Calculated properties

Q: What does r²SCAN+rVV10 give for (O2)Sb(Cl2)F6 in P-1?
A: The Sb 5s PDOS per atom integrated over occupied states is 0.6, the centroid of the occupied Sb 5s PDOS (E_VBM = 0) is -7.76 eV, the Sb 5p PDOS per atom integrated over occupied states is 0.8, the centroid of the occupied Sb 5p PDOS (E_VBM = 0) is -4.59 eV, the Cl 3p PDOS per atom integrated over occupied states is 4.5 and the centroid of the occupied Cl 3p PDOS (E_VBM = 0) is -2.72 eV.

Q: What does HSE06 hybrid DFT give for the point defect H_i in rutile titanium dioxide (remark: further charges may be stable)?
A: The ZPL position for hole capture by a center of charge 0 is 3.13 eV, the relaxation energy for hole capture in charge state 0 is 0.78 eV, the ⟨ħω⟩ (h⁺ capture, initial q = 0) is 82 meV, the lower bound to the Huang-Rhys S factor for hole capture at a centre in charge state 0 is 9.5, the classical hole capture barrier (q = 0) is 1.78 eV and the emission maximum assuming radiative hole capture by a center of charge 0 is 2.35 eV.

Task: estimate the r2SCAN meta-GGA result for an isolated Zn impurity in Ti4C3N in Pm-3m (remark: it replaces N).
Answer: solution energy at the solubility limit 3.05 eV, volume difference relative to the pure host 12.1 Å³ per solute atom and strongest solute–vacancy binding energy among neighboring sites -0.81 eV

Task: estimate the r²SCAN+rVV10 result for Sc4Se5 in P-1.
Answer: ΔHf -1.97 eV atom⁻¹

Q: What does r²SCAN+U give for KCu2H3S2O10 in C2/m?
A: The Vzz(K) is 0.67 ×10²¹ V/m², the η of the EFG at K is 0.95, the magnitude of e²qQ/h at the K site is 0.976 MHz, the K NQR frequency ν_NQR (highest line) is 0.556 MHz, the Vzz(Cu) is -19.9 ×10²¹ V/m² and the η of the EFG at Cu is 0.04.

Q: What does r²SCAN+rVV10 give for Na3CmI6 in C2?
A: The Cm–I nearest-neighbor distance is 3.09 Å and the minimum sodium–iodine bond distance d_min is 3.15 Å.

Q: What does r2SCAN meta-GGA give for ScMgCo in Cmcm?
A: The absorptive part of the interband relative permittivity at 3 eV is 12 and the absorptive part of the interband relative permittivity at 5 eV is 5.7.

Task: estimate the PBEsol + SOC result for Th2Pd in I4/mcm.
Answer: a-axis plasma energy 3.2 eV and plasma energy along the c axis 3.5 eV

Task: estimate the r²SCAN + SOC result for AgScF4 in Cmmm.
Answer: spin-orbit-induced spin splitting in the valence band 0.00 meV, α (VB spin splitting) 0.00 eV Å, SOC-induced conduction-band spin splitting 0.00 meV and coefficient α of the linear-in-k spin splitting in the conduction band 0.00 eV Å

Q: What does r²SCAN+rVV10 give for Pm-3m ZrRu(110) on Cc Cu2SnS3(010) (remark: this method failed a lab check: work of separation)?
A: The interface separation energy is 2.70 J m-2.

Q: What does HSE06 + SOC give for p-type carriers in indium oxyfluoride in Fddd?
A: The maximum power factor divided by relaxation time at 300 K is 21 ×10¹⁰ W/(m K² s), the maximum power factor divided by relaxation time at 600 K is 44 ×10¹⁰ W/(m K² s) and the maximum power factor divided by relaxation time at 900 K is 61 ×10¹⁰ W/(m K² s).

Task: estimate the r²SCAN+rVV10 with HSE06 band edges result for the point defect Zn_In in CuMgInTe3 in Cm.
Answer: number of unpaired electrons in the 0 charge state 1 and number of unpaired electrons in the -1 charge state 0.00

Task: estimate the r2SCAN meta-GGA result for SrCuAs in P63/mmc (at 300 K).
Answer: frequency ω at which the normalized cumulative κL of 100 nm grains reaches 50% 76 cm⁻¹ and frequency ω at which the normalized cumulative κL of 100 nm grains reaches 90% 137 cm⁻¹

Q: What does r²SCAN + SOC give for p-type carriers in NaNbSe2 in P63/mmc (remark: The undoped crystal's own electrons and holes change the coefficient by 10 μV/K or more up to 10¹⁸ per cm³ at 600 K and up to 10¹⁹ at 900 K, and the second set's often at heavier doping and lower temperature too. Those values hang on the gap, and on giving electrons and holes the same relaxation time. r2SCAN usually makes a gap too narrow. HSE06 gives these bands a gap of 0.97 eV)?
A: The thermopower S with 1e+19 carriers/cm³ at 900 K is 356 μV K⁻¹, the thermopower S with 1e+20 carriers/cm³ at 900 K is 260 μV K⁻¹ and the thermopower S with 1e+21 carriers/cm³ at 900 K is 125 μV K⁻¹.

Task: estimate the r²SCAN shifted to the HSE06 gap result for Ba3SrBi2O9 in P-3m1.
Answer: long-wavelength refractive index 2.15, optical dielectric constant 4.62, refractive index at 589 nm 2.38, birefringence in the long-wavelength limit 0.013, birefringence at a wavelength of 589 nm 0.095 and direct absorption edge (α = 1 μm⁻¹) 2.02 eV

Task: estimate the HSE06 + SOC result for p-type carriers in Y4C3 in I-43d.
Answer: thermopower S with 1e+18 carriers/cm³ at 600 K 530 μV K⁻¹, thermopower S with 1e+19 carriers/cm³ at 600 K 334 μV K⁻¹, thermopower S with 1e+20 carriers/cm³ at 600 K 155 μV K⁻¹ and thermopower S with 1e+21 carriers/cm³ at 600 K 45 μV K⁻¹